Simulation summary

[SevenNet-0 (machine-learned potential)] SnSiO4 (space group P6_3mc, hexagonal): cell volume = 274.1 Å³, number of formula units Z = 2, volume per atom = 22.85 Å³